Computed values

Task: estimate the PET-OMAD-S (machine-learned potential) result for reidite (zirconium orthosilicate) (space group I4₁/a).
Answer: unit cell volume 234.6 Å³ and number of formula units Z 4